When monoclinic Pd3LiAg2O6 (P2/m) is calculated with SevenNet-0 (machine-learned potential), the formation energy per atom is -0.6 eV atom⁻¹.